First-principles data

Formula, Symmetry, Method, ΔE_hull [meV atom⁻¹], Cohesive energy (E_coh) [eV/atom], N(EF) [per eV per atom], γ_band [mJ/(mol K²)], ρ_calc [g/cm³], Formation energy with SOC [eV/atom]
tetragonal CdBi2, "I4122, #98", r²SCAN+rVV10, 67, 2.07, 0.07, 0.54, 8.64, 0.084